Calculated properties

Formula  Symmetry  System  Functional  Remark  Result
Sr3WN4  Pmn2_1  N antisite on the W site, in the growth regime where the defect forms most readily  r2SCAN with HSE06 band edges  -  formation energy with Fermi level at valence band top (charge +2) 2.31 eV; formation energy with Fermi level at valence band top (charge +1) 3.83 eV; formation energy with Fermi level at valence band top (charge -1) 7.55 eV
Y2OS2  P2_1/c  native Y interstitial, in the growth regime where the defect forms most readily  r2SCAN with HSE06 band edges  further charges may be stable  formation energy with Fermi level at valence band top (charge +3) -1.07 eV; formation energy with Fermi level at valence band top (charge +2) 0.69 eV; formation energy with Fermi level at valence band top (charge +1) 3.29 eV; formation energy with Fermi level at valence band top (charge 0) 6.24 eV
SrP3  C2/m  Si-on-P substitution, Wyckoff 4i, x = 0.42, y = 0, z = 0.13, growth conditions giving the defect its lowest formation energy  r2SCAN with HSE06 band edges  -  formation energy with Fermi level at valence band top (charge 0) 1.28 eV; formation energy with Fermi level at valence band top (charge -1) 1.31 eV
alpha-magnesium pyrovanadate  P2_1/c  native vanadium interstitial, in the growth regime where the defect forms most readily  r2SCAN with HSE06 band edges  -  formation energy with Fermi level at valence band top (charge +5) -6.25 eV; formation energy with Fermi level at valence band top (charge +2) -3.41 eV; formation energy with Fermi level at valence band top (charge 0) 2.82 eV
scheelite-type lutetium orthovanadate  -  H at an interstitial site, in the growth regime where the defect forms most readily  r2SCAN with HSE06 band edges  -  formation energy with Fermi level at valence band top (charge +1) -1.67 eV; formation energy with Fermi level at valence band top (charge 0) 1.28 eV; formation energy with Fermi level at valence band top (charge -1) 6.28 eV
CsPbAsO4  P2_1/m  Mo-on-As substitution, in the growth regime where the defect forms most readily  r2SCAN with HSE06 band edges  further charges may be stable  formation energy with Fermi level at valence band top (charge +1) -1.85 eV; formation energy with Fermi level at valence band top (charge 0) 1.87 eV; formation energy with Fermi level at valence band top (charge -1) 5.64 eV; formation energy with Fermi level at valence band top (charge -2) 10.04 eV
MgTi2O2(PO4)2  P21/c  N on O's site, site 4e at 0.26 0.51 0.18, in the growth that favours it most  r2SCAN with HSE06 band edges  -  formation energy with Fermi level at valence band top (charge 0) 2.52 eV; formation energy with Fermi level at valence band top (charge -1) 4.85 eV
ordered Hg0.5Cd0.5Te  P3m1  N-on-Te substitution, at (0, 0, 0.37) on Wyckoff site 1a, growth optimized to form this defect  r2SCAN+rVV10 with HSE06 band edges  -  formation energy with Fermi level at valence band top (charge +1) 4.60 eV; formation energy with Fermi level at valence band top (charge 0) 4.03 eV; formation energy with Fermi level at valence band top (charge -1) 4.07 eV